F5Li3Mn (Cc) by PBE → unit cell volume 418.0 Å³, number of formula units Z 4
CuSc4Sn4Zn3 (Imm2) by r2SCAN → conventional cell volume 469.0 Å³, number of formula units Z 2